DFT results

AlOBr (space group Pca2_1); r²SCAN+rVV10; unit cell volume (Z = 4) 238.7 Å³; volume per atom 19.89 Å³
Sr2N2F (space group C2/c); PET-MAD-S 1.6 (machine-learned potential); unit cell volume 359.4 Å³; number of formula units Z 4
Na2Al(CO3)(PO4) (space group P2_1/m); DFT-r2SCAN; unit cell volume 285.4 Å³; number of formula units Z 2
WAl (space group P-6m2); SG4; unit cell volume 30.62 Å³; number of atoms in the cell 2